r²SCAN gives Hf4Zr2TiCrN4 (space group #44) an average distance from Cr to its 3 nearest neighbors of 2.078 Å.